Computed values

Within r2SCAN+U, ZnFeIn2Ga2O7N [P3m1] is found to have a unit cell volume of 163.8 Å³ and a number of formula units Z of 1.
Within r2SCAN, bismuth gallium chromium sulfide (BiGaCr2S6) [P2_1/m] is found to have a unit cell volume of 412.0 Å³, a number of atoms in the cell of 20 and a volume per atom of 20.60 Å³.